Simulation summary

(0 1 0) Pu1 Te3 surface (Cmcm), top layer 2 Te, then Pu | r2SCAN+rVV10 | surface energy σ 0.2 J/m2
(1 1 1) alpha-Ca3N2 surface | r2SCAN | surface energy σ 0.8 J/m2
Na4CaBi2 (I-42d), (112) surface | r2SCAN+rVV10 (remark: perhaps lowered by a distortion) | surface energy σ 0.3 J/m2
(3 0 2) Ac1 As2 Pt2 surface (Pnma) | r2SCAN (remark: perhaps lowered by a distortion) | surface energy σ 0.9 J/m2